{"formula": "BeCdSe2", "sg": "C2, monoclinic", "xc": "r2SCAN", "volume of the conventional unit cell (Z = 2) [Å³]": 179.8}
{"formula": "Li2PdPbO4", "sg": "I-4m2", "xc": "PBE", "volume of the conventional unit cell [Å³]": 189.0, "number of atoms in the cell": 16, "volume per atom [Å³]": 11.81}